DFT (r2SCAN) run on monoclinic Sc₃O₅ (C2/c, No. 15) finished: density = 3.94 g/cm³, energy above competing phases = 110 meV/atom, cohesive energy = 6.79 eV/atom
DFT (r2SCAN) run on rhombohedral Ti₃WN₆ (R3, No. 146) finished: density = 6.42 g/cm³, cohesive energy = 6.25 eV/atom
r2SCAN+rVV10 run on a-Te-Ge-In (33 at.% Ge and 11 at.% In, balance Te) (remark: a learned potential made the glass) finished: density = 5.605 g/cm³, Young's modulus = 28.653 GPa, mean coordination = 3.035, mean bond length = 2.764 Å, formation energy = -0.042 eV/atom
r2SCAN+U run on cubic SrCo₃Pd₄O₁₂ (Im-3, No. 204) finished: density = 6.85 g/cm³
r2SCAN+rVV10 run on trigonal GaAlS₃ (P-3m1, No. 164) finished: density = 3.21 g/cm³, energy above competing phases = 25 meV/atom, cohesive energy = 4.22 eV/atom
DFT (r2SCAN) run on orthorhombic Sr₂SnO₄ (Cmce, No. 64) finished: density = 5.71 g/cm³, energy above competing phases = -10 meV/atom, cohesive energy = 5.24 eV/atom
DFT (r2SCAN) run on tetragonal Sn₂GeSi (I-42d, No. 122) finished: density = 5.02 g/cm³, energy above competing phases = 91 meV/atom, cohesive energy = 3.68 eV/atom
DFT (r2SCAN) run on Na2Sr2Cd15 (R-3m) finished: density = 6.96 g/cm³, energy above competing phases = 15 meV/atom, cohesive energy = 1.34 eV/atom, states at Fermi level = 0.29 per eV per atom